Sr3Ga3SbSi2O14 [P321] / DFT-HSE06 / calculated minimum vertical gap between the valence and conduction bands: 5.63 eV / calculated E_gap with SO coupling: 5.51 eV / calculated lowest direct bandgap including spin-orbit interaction: 5.63 eV
a-N0.5714Si0.4286, N-site C, ⟨…⟩ over sites / DFT-HSE06 (remark: this method failed its lab check in oxides; a learned potential made the glass; only 3 of 6 sites gave a value) / effective correlation energy U for charge state +1: 1.81 eV
Ba2(NO3)(OH)3 [P-62m], positive charge carriers (holes) / HSE06 with spin–orbit coupling / thermopower at 900 K for a doping level of 1e+18 cm⁻³: 816 μV/K / thermopower at 900 K for a doping level of 1e+19 cm⁻³: 618 μV/K / thermopower at 900 K for a doping level of 1e+20 cm⁻³: 422 μV/K / thermopower at 900 K for a doping level of 1e+21 cm⁻³: 237 μV/K
TiVSn2S8 [P-3m1], (0001)-plane biaxial strain: -1.2% / rVV10 / a-axis length: 3.536 Å / length of lattice vector c: 23.29 Å / ρ: 3.904 g/cm³ / mean nearest-neighbour distance: 2.511 Å / distance from vanadium to the closest atom in its first coordination shell: 2.442 Å / longest V–neighbour distance in the first coordination sphere: 2.442 Å
Rh6InGa5 [Cmmm] / DFT-r2SCAN / In-site Vzz: -0.62 ×10²¹ V/m² / EFG asymmetry parameter η at the In site: 0.96 / unsigned quadrupole coupling constant (QCC) of In: 11.5 MHz / frequency of the uppermost In NQR line: 1.77 MHz
Mg3TaPd4 [P4/mmm], (110) surface plane, 8.3 Å thick layer / DFT-r2SCAN / mean nearest-neighbour distance: 2.689 Å / vertical distance between the film's topmost and bottommost nuclei: 6.769 Å / min. internuclear distance: 2.628 Å
LuRu2Si2 [I4/mmm] / DFT-r2SCAN / bulk modulus B0: 171 GPa
Co3Ga [P63/mmc] / DFT-r2SCAN / magnetization M: 1.25 Bohr magnetons per atom
BaSiO3 (001) grown on K3P (10-11) / r2SCAN+rVV10 / work of separation: 0.442 J m-2 / minimum distance across the interface d_min: 2.56 Å / interface dipole Δ: 0.0791 eV
AgSnF5 [C2/c] / DFT-r2SCAN / energy above hull (E_hull): 2 meV/atom / atomisation energy per atom: 3.77 eV atom⁻¹ / ρ: 4.62 g/cm³ / SOC-corrected formation energy: -2.258 eV atom⁻¹
Al(001) on YAlO3(100) (orthorhombic perovskite structure) / r2SCAN+rVV10 with HSE06 band edges / electron barrier height: 2.58 eV
NaHgBF4 [C2/m] / DFT-r2SCAN / calculated band gap: 2.72 eV
Hg4BeSe5 [I-4] / r2SCAN+rVV10 / average atomic basin volume of mercury from Bader analysis: 26.3 Å^3 / average atomic basin volume of beryllium from Bader analysis: 2.4 Å^3 / average atomic basin volume of selenium from Bader analysis: 30.4 Å^3
PbFCl-type NdSeF / DFT-r2SCAN / r2SCAN phonon thermal conductivity in the a direction at 300 K from Boltzmann transport theory: 4.77 W/(m K) / r2SCAN lattice thermal conductivity κL in the b direction at 300 K from the phonon Boltzmann equation: 4.77 W/(m K) / c-axis phonon thermal conductivity κph at T = 300 K (Boltzmann transport equation, r²SCAN meta-GGA): 3.85 W/(m K) / cutoff MFP giving half of the total lattice thermal conductivity at 300 K by the BTE with the r2SCAN meta-GGA: 16.3 nm / isotopically pure average lattice thermal conductivity at 300 K (r2SCAN, BTE): 4.53 W/(m K) / τ_4ph⁻¹/τ_tot⁻¹ for heat-carrying modes (r2SCAN-BTE, T = 300 K): 6.1 %
ordered Zr0.5Ti0.5Fe [Fm-3m] / DFT-r2SCAN / atomic volume: 15.2 Å³ per atom
Ti3VO8 [C222], (100)-plane biaxial strain: -2.25% / DFT (LDA) (remark: doubtful: the cells may differ in a second way, such as a distortion that only some of them made, so their differences needn't come from the stated change) / magnetization M: 0.08 Bohr magnetons per atom